tetragonal AuBe12 [I4/mmm] / DFT-r2SCAN (remark: elastically unstable) / elastic stiffness constant C11 275 GPa / elastic stiffness constant C12 61.4 GPa / elastic stiffness constant C13 44.5 GPa / elastic stiffness constant C33 255 GPa / elastic stiffness constant C44 -2.5 GPa / elastic stiffness constant C66 78.7 GPa
Rb2PtTe2 [Immm] / r2SCAN+rVV10 / elastic stiffness constant C11 86.8 GPa / elastic stiffness constant C12 19.0 GPa / elastic stiffness constant C13 11.6 GPa / elastic stiffness constant C22 37.1 GPa / elastic stiffness constant C23 15.7 GPa / elastic stiffness constant C33 42.4 GPa
Ta2MoMn [Fm-3m] / DFT-r2SCAN / elastic stiffness constant C11 406 GPa / elastic stiffness constant C12 131 GPa / elastic stiffness constant C44 67.2 GPa
monoclinic Ca2Ir2In3Ga [Cm] / DFT-r2SCAN / elastic stiffness constant C44 65.1 GPa / elastic stiffness constant C55 36.2 GPa / elastic stiffness constant C66 31.9 GPa / elastic stiffness constant C15 -2.1 GPa / elastic stiffness constant C25 0.9 GPa / elastic stiffness constant C35 -3.9 GPa
tetragonal AgGaSiSe4 [I-4] / r2SCAN+rVV10 and r2SCAN / elastic stiffness constant C11 59.5 GPa / elastic stiffness constant C12 24.5 GPa / elastic stiffness constant C13 36.9 GPa / elastic stiffness constant C33 58.8 GPa / elastic stiffness constant C44 29.9 GPa / elastic stiffness constant C66 26.7 GPa
C2H9N4O4P [Cc] / r2SCAN+rVV10 / elastic stiffness constant C46 0.5 GPa
ScTi2AlN [P4/mmm] / DFT-r2SCAN / elastic stiffness constant C11 229 GPa / elastic stiffness constant C12 167 GPa / elastic stiffness constant C13 71.2 GPa / elastic stiffness constant C33 278 GPa / elastic stiffness constant C44 85.8 GPa / elastic stiffness constant C66 69.2 GPa
orthorhombic HgZnSe2 [Pna21] / r2SCAN+rVV10 and r2SCAN / elastic stiffness constant C44 16.6 GPa / elastic stiffness constant C55 16.1 GPa / elastic stiffness constant C66 18.7 GPa
tetragonal Ta5Mo [P4/mmm] / DFT-r2SCAN / elastic stiffness constant C11 325 GPa / elastic stiffness constant C12 152 GPa / elastic stiffness constant C13 166 GPa / elastic stiffness constant C33 300 GPa / elastic stiffness constant C44 55.7 GPa / elastic stiffness constant C66 55.3 GPa
BaAl4Se7 [Pc] / r2SCAN+rVV10 and r2SCAN / elastic stiffness constant C46 0.0 GPa
triclinic NiOF3 [P-1] / r2SCAN+U+rVV10 / elastic stiffness constant C11 37.0 GPa / elastic stiffness constant C12 18.0 GPa / elastic stiffness constant C13 20.2 GPa / elastic stiffness constant C22 124 GPa / elastic stiffness constant C23 20.9 GPa / elastic stiffness constant C33 36.2 GPa
monoclinic CaInF5 [C2/c] / DFT-r2SCAN / elastic stiffness constant C46 -7.1 GPa
monoclinic SrIrAl11 [C2/m] / DFT-r2SCAN / elastic stiffness constant C11 177 GPa / elastic stiffness constant C12 58.9 GPa / elastic stiffness constant C13 58.7 GPa / elastic stiffness constant C22 178 GPa / elastic stiffness constant C23 63.4 GPa / elastic stiffness constant C33 105 GPa
monoclinic Y3Cu2Ge4 [C2/m] / DFT-r2SCAN / elastic stiffness constant C46 -5.7 GPa
TiGeSe3 [P-1] / r2SCAN+rVV10 / elastic stiffness constant C44 11.3 GPa / elastic stiffness constant C55 10.3 GPa / elastic stiffness constant C66 39.8 GPa / elastic stiffness constant C14 -0.1 GPa / elastic stiffness constant C15 4.3 GPa / elastic stiffness constant C16 1.4 GPa
triclinic C10H16CaCuO10 [P-1] / r2SCAN+rVV10 / elastic stiffness constant C11 31.7 GPa / elastic stiffness constant C12 7.3 GPa / elastic stiffness constant C13 14.2 GPa / elastic stiffness constant C22 43.9 GPa / elastic stiffness constant C23 21.7 GPa / elastic stiffness constant C33 47.0 GPa
monoclinic Sr3UO6 [P21/c] / DFT-r2SCAN / elastic stiffness constant C11 168 GPa / elastic stiffness constant C12 79.3 GPa / elastic stiffness constant C13 67.0 GPa / elastic stiffness constant C22 180 GPa / elastic stiffness constant C23 65.2 GPa / elastic stiffness constant C33 150 GPa
orthorhombic Sc5Ge2Sb2 [Cmce] / DFT-r2SCAN / elastic stiffness constant C11 162 GPa / elastic stiffness constant C12 46.4 GPa / elastic stiffness constant C13 42.4 GPa / elastic stiffness constant C22 149 GPa / elastic stiffness constant C23 29.6 GPa / elastic stiffness constant C33 149 GPa
tetragonal Y5PSe4 [I4/mmm] / DFT-r2SCAN / elastic stiffness constant C11 145 GPa / elastic stiffness constant C12 79.0 GPa / elastic stiffness constant C13 41.6 GPa / elastic stiffness constant C33 142 GPa / elastic stiffness constant C44 30.0 GPa / elastic stiffness constant C66 93.6 GPa
trigonal Y2In2SeS3 [P3m1] / r2SCAN+rVV10 and r2SCAN / elastic stiffness constant C11 80.5 GPa / elastic stiffness constant C12 27.7 GPa / elastic stiffness constant C13 26.8 GPa / elastic stiffness constant C33 87.7 GPa / elastic stiffness constant C44 22.5 GPa / elastic stiffness constant C14 -0.8 GPa
Au2SbSe [Cm] / DFT-r2SCAN / elastic stiffness constant C44 34.3 GPa / elastic stiffness constant C55 20.3 GPa / elastic stiffness constant C66 7.1 GPa / elastic stiffness constant C15 -1.0 GPa / elastic stiffness constant C25 17.3 GPa / elastic stiffness constant C35 6.6 GPa
orthorhombic Y3MgAgAu2Al2 [Amm2] / DFT-r2SCAN / elastic stiffness constant C44 38.1 GPa / elastic stiffness constant C55 56.2 GPa / elastic stiffness constant C66 60.8 GPa
rhombohedral AgBS2 [R3c] / DFT-r2SCAN / elastic stiffness constant C11 67.1 GPa / elastic stiffness constant C12 36.1 GPa / elastic stiffness constant C13 26.5 GPa / elastic stiffness constant C33 27.1 GPa / elastic stiffness constant C44 5.3 GPa / elastic stiffness constant C14 2.4 GPa
monoclinic ZrAu6In [C2/m] / DFT-r2SCAN / elastic stiffness constant C46 -4.2 GPa
monoclinic Li2Sr4Al2Ta2ON8 [P21/c] / DFT-r2SCAN / elastic stiffness constant C46 -1.4 GPa
tetragonal Au4SiP8 [I41/a] / DFT-r2SCAN / elastic stiffness constant C16 -3.1 GPa
cubic Sr2ScVO6 [Fm-3m] / DFT-r2SCAN / elastic stiffness constant C11 319 GPa / elastic stiffness constant C12 98.3 GPa / elastic stiffness constant C44 96.9 GPa
CsTl2F7 [Cmmm] / DFT-r2SCAN / elastic stiffness constant C11 143 GPa / elastic stiffness constant C12 46.8 GPa / elastic stiffness constant C13 29.1 GPa / elastic stiffness constant C22 81.6 GPa / elastic stiffness constant C23 32.7 GPa / elastic stiffness constant C33 158 GPa
monoclinic CoAsP [P21/c] / DFT-r2SCAN / elastic stiffness constant C11 336 GPa / elastic stiffness constant C12 56.4 GPa / elastic stiffness constant C13 76.2 GPa / elastic stiffness constant C22 394 GPa / elastic stiffness constant C23 54.5 GPa / elastic stiffness constant C33 329 GPa
triclinic InGa7O12 [P-1] / DFT-r2SCAN / elastic stiffness constant C45 -18.1 GPa / elastic stiffness constant C46 0.2 GPa / elastic stiffness constant C56 8.5 GPa
monoclinic C10H8O6Zn [C2/c] / r2SCAN+rVV10 / elastic stiffness constant C44 7.4 GPa / elastic stiffness constant C55 17.0 GPa / elastic stiffness constant C66 5.1 GPa / elastic stiffness constant C15 1.9 GPa / elastic stiffness constant C25 -5.7 GPa / elastic stiffness constant C35 4.6 GPa
monoclinic Bi6CoO8(SO4)2 [C2] / r2SCAN+U / elastic stiffness constant C44 28.8 GPa / elastic stiffness constant C55 35.6 GPa / elastic stiffness constant C66 19.2 GPa / elastic stiffness constant C15 3.0 GPa / elastic stiffness constant C25 -2.7 GPa / elastic stiffness constant C35 -1.7 GPa